Calculated properties

Compound  Symmetry  Functional  Result
Zn3Pd8P2  Cmmm  r2SCAN  hull distance 70 meV per atom; cohesive energy 3.86 eV per atom; density of states at the Fermi energy 0.23 per eV per atom; γ_bare 7.0 mJ/(mol K²); density 9.39 g cm⁻³
Bi4CuNi2  Cmcm  r2SCAN+rVV10  hull distance 3 meV per atom; cohesive energy 3.45 eV per atom; density of states at the Fermi energy 0.36 per eV per atom; γ_bare 5.88 mJ/(mol K²); density 10.62 g cm⁻³; formation energy with SOC 0.047 eV per atom
AuCs4I7  C2/m  r2SCAN+rVV10  hull distance 80 meV per atom; cohesive energy 2.60 eV per atom; density of states at the Fermi energy 0.15 per eV per atom; γ_bare 4.1 mJ/(mol K²); density 4.36 g cm⁻³; formation energy with SOC -1.158 eV per atom
TiHfAsP  P-3m1  r2SCAN  hull distance 9 meV per atom; cohesive energy 5.61 eV per atom; density of states at the Fermi energy 0.29 per eV per atom; γ_bare 2.76 mJ/(mol K²); density 7.88 g cm⁻³; formation energy with SOC -1.286 eV per atom
AuIrNi2  P4/mmm  r2SCAN  hull distance 88 meV per atom; cohesive energy 4.89 eV per atom; density of states at the Fermi energy 0.92 per eV per atom; γ_bare 8.64 mJ/(mol K²); density 15.81 g cm⁻³; formation energy with SOC 0.058 eV per atom
RhRuSrB2  I-4m2  r2SCAN  hull distance 4 meV per atom; cohesive energy 5.70 eV per atom; density of states at the Fermi energy 0.33 per eV per atom; γ_bare 3.95 mJ/(mol K²); density 6.30 g cm⁻³
Hf6GaN3  P21/m  r2SCAN  hull distance 104 meV per atom; cohesive energy 6.80 eV per atom; density of states at the Fermi energy 0.44 per eV per atom; γ_bare 10.3 mJ/(mol K²); density 12.85 g cm⁻³; formation energy with SOC -1.266 eV per atom
PaBa2SbS6  P4/mmm  r2SCAN+rVV10  hull distance 87 meV per atom; cohesive energy 4.93 eV per atom; density of states at the Fermi energy 0.04 per eV per atom; γ_bare 1.0 mJ/(mol K²); density 4.83 g cm⁻³; formation energy with SOC -1.682 eV per atom
Zn16RhY2  R3m  r2SCAN  hull distance 11 meV per atom; cohesive energy 2.28 eV per atom; density of states at the Fermi energy 0.41 per eV per atom; γ_bare 18.2 mJ/(mol K²); density 7.53 g cm⁻³
SnNi15Fe4  P4/mmm  r2SCAN  hull distance 13 meV per atom; cohesive energy 4.70 eV per atom; density of states at the Fermi energy 0.57 per eV per atom; γ_bare 26.8 mJ/(mol K²); density 9.05 g cm⁻³; formation energy with SOC -0.118 eV per atom
Sn6Te5Se  C2/m  r2SCAN+rVV10  hull distance 15 meV per atom; cohesive energy 3.30 eV per atom; density of states at the Fermi energy 0.006 per eV per atom; γ_bare 0.17 mJ/(mol K²); density 6.41 g cm⁻³; formation energy with SOC -0.289 eV per atom
Ba2Ag4AuGa3  P-4m2  r2SCAN  hull distance 84 meV per atom; cohesive energy 3.06 eV per atom; density of states at the Fermi energy 0.56 per eV per atom; γ_bare 13.3 mJ/(mol K²); density 7.77 g cm⁻³; formation energy with SOC -0.314 eV per atom
Np3CaCs3S8  R-3m  r2SCAN+rVV10  hull distance 15 meV per atom; cohesive energy 4.84 eV per atom; density of states at the Fermi energy 0.27 per eV per atom; γ_bare 9.4 mJ/(mol K²); density 5.02 g cm⁻³; formation energy with SOC -1.899 eV per atom
CoFeSrGe2  I-4m2  r2SCAN  hull distance 142 meV per atom; cohesive energy 4.08 eV per atom; density of states at the Fermi energy 0.43 per eV per atom; γ_bare 5.10 mJ/(mol K²); density 6.29 g cm⁻³
AlIrNiMn  F-43m  r2SCAN  hull distance 12 meV per atom; cohesive energy 5.30 eV per atom; density of states at the Fermi energy 0.23 per eV per atom; γ_bare 2.20 mJ/(mol K²); density 10.57 g cm⁻³; formation energy with SOC -0.642 eV per atom
GaRh4MgSc2  P4/mmm  r2SCAN  hull distance 0.0 meV per atom; cohesive energy 5.24 eV per atom; density of states at the Fermi energy 0.30 per eV per atom; γ_bare 5.68 mJ/(mol K²); density 8.14 g cm⁻³
WV2Nb  P4/mmm  r2SCAN  hull distance 80 meV per atom; cohesive energy 5.94 eV per atom; density of states at the Fermi energy 1.15 per eV per atom; γ_bare 10.88 mJ/(mol K²); density 10.43 g cm⁻³; formation energy with SOC -0.001 eV per atom
Zr5Au4Al  P4/mmm  r2SCAN  hull distance 71 meV per atom; cohesive energy 5.10 eV per atom; density of states at the Fermi energy 0.91 per eV per atom; γ_bare 21.5 mJ/(mol K²); density 10.84 g cm⁻³
Ga12NiNd2  P4/nbm  r2SCAN  hull distance 0.0 meV per atom; density of states at the Fermi energy 0.23 per eV per atom; γ_bare 8.2 mJ/(mol K²); density 7.11 g cm⁻³
Rh2SrBaN2  P-4m2  r2SCAN  hull distance 15 meV per atom; cohesive energy 4.67 eV per atom; density of states at the Fermi energy 0.36 per eV per atom; γ_bare 5.04 mJ/(mol K²); density 6.52 g cm⁻³
Bi2AgNi  P-3m1  r2SCAN  hull distance 46 meV per atom; cohesive energy 2.98 eV per atom; density of states at the Fermi energy 0.36 per eV per atom; γ_bare 3.44 mJ/(mol K²); density 10.75 g cm⁻³; formation energy with SOC 0.087 eV per atom
Ni3IrTe8  C2/m  r2SCAN+rVV10  hull distance 5 meV per atom; cohesive energy 3.79 eV per atom; density of states at the Fermi energy 0.41 per eV per atom; γ_bare 11.6 mJ/(mol K²); density 8.28 g cm⁻³; formation energy with SOC -0.260 eV per atom
Ga8AgY2  P4/mmm  r2SCAN  hull distance 86 meV per atom; cohesive energy 3.42 eV per atom; density of states at the Fermi energy 0.34 per eV per atom; γ_bare 8.7 mJ/(mol K²); density 6.62 g cm⁻³
YLa2S3  P-3m1  r2SCAN  hull distance 3 meV per atom; cohesive energy 5.85 eV per atom; density of states at the Fermi energy 0.53 per eV per atom; γ_bare 7.50 mJ/(mol K²); density 5.34 g cm⁻³